* Ni2Fe3TiP6O24 (space group R3, #146): r2SCAN+U field gradient Vzz (Ti) 0.29 ×10²¹ V/m², field gradient's asymmetry (Ti) 0.00, quadrupole coupling size (Ti) 1.72 MHz, highest NQR line (Ti) 0.369 MHz
* TaSc5 (space group Amm2, #38): r2SCAN meta-GGA shear modulus 36.6 GPa, Young's modulus 93.6 GPa, Poisson ratio 0.28, density 4.87 g/cm³, hydrostatic bulk modulus 70.6 GPa, universal anisotropy index 0.14
* RbAcSnS3 (space group P21/m): r2SCAN+rVV10 shifted to the HSE06 gap calculated onset above band gap 0.13 eV, onset of direct absorption at 10 per μm 2.67 eV, direct absorption at 589 nm 3.2 per μm, efficiency of an ideal solar cell 0.5 μm thick by direct absorption 23.3 %
* PuThK2Se4 (space group P2/m, #10): r2SCAN+rVV10 volume 30.3 Å³/atom
* Zn3CoO4 (space group Pmn21): r2SCAN+U elastic constant (C11) 207 GPa, elastic constant (C12) 129 GPa, elastic constant (C13) 114 GPa, elastic constant (C22) 207 GPa, elastic constant (C23) 114 GPa, elastic constant (C33) 215 GPa
* Sc2Te3 (space group P21/m), at 300 K: r2SCAN+rVV10 median speed (heat carriers along the best direction) 1.4 km/s, median lifetime (heat carriers along the best direction) 18 ps
* HgCuSCl (space group Pmma, #51): r2SCAN+rVV10 and r2SCAN strongest infrared line 240 cm-1, strongest infrared line's intensity 71.9 km/mol, total infrared intensity 437 km/mol, highest polar longitudinal frequency 361 cm-1
* CsC8 (cesium graphite) (space group P6/mmm, #191): r2SCAN meta-GGA permittivity at 633 nm (ε1) -0.85, permittivity at 633 nm (ε2) 0.57
* ZnHgSeTe (space group P3m1): PET-OMAD-S (machine-learned potential) lowest optical phonon at the zone centre (negative if imaginary) 20.43 cm⁻¹
* CuPO4 (space group I-4): r2SCAN meta-GGA energy above hull 137 meV/atom, cohesive energy 4.63 eV/atom, density 3.70 g/cm³
* GaCuY (space group C2/m, #12): r2SCAN meta-GGA nearest neighbours (Cu–Ga) 2.49 Å, nearest neighbours (Y–Cu) 2.95 Å
* Co2ZrGe (space group Pnma): r2SCAN meta-GGA volume 14.4 Å³/atom
* Pu3HgTl4O12 (space group C2/m, #12): r2SCAN+U net spin moment (with spin-orbit coupling) 5.63 μB per formula unit
* CrSe2 (space group P-3m1): optB88-vdW largest atomic moment 2.44 μB, magnetisation 0.42 T, size of the spin polarisation at Fermi level 67 %, lead of parallel spins over the best other order 32 meV per magnetic atom
* Y2(CN2)3 (yttrium carbodiimide) (space group R-3c, #167), S_N: r2SCAN with HSE06 band edges zero phonon line (hole capture at charge -1) 2.84 eV, relaxation energy (hole capture at charge -1) 1.42 eV, mean phonon energy (hole capture at charge -1) 37 meV, lower bound on the Huang Rhys factor (hole capture at charge -1) 38.3, classical barrier to nonradiative capture (hole capture at charge -1) 0.35 eV, emission peak if radiative (hole capture at charge -1) 1.42 eV
* C2H6N2O2 (space group P21/c): r2SCAN+rVV10 distance to the next valence band 0.00 eV